According to PBEsol+DMFT, B19 NbPt (applied [010]–[001] shear of +3.6%) has a Sommerfeld coefficient γ of 4.126 mJ/(mol K²).
According to PBEsol+DMFT, TaPd2Al in P4/mmm has a Sommerfeld coefficient γ of 4.924 mJ/(mol K²).